[r2SCAN] Na3Nb(O2)4 (I-42m): conventional cell volume (Z = 2) = 292.8 Å³
[MS1] MgCu2Sn intermetallic (P4/mmm): conventional cell volume = 63.97 Å³, number of atoms in the cell = 4